- orthorhombic intermetallic TiV6Mo5 (space group Cmmm, orthorhombic): DFT (r2SCAN) magnetisation 0.11 T, spin polarisation at Fermi level -11 %
- tetragonal potassium copper manganese bromide K2CuMnBr6 (space group I4/m, tetragonal): r2SCAN+U+rVV10 magnetisation 0.17 T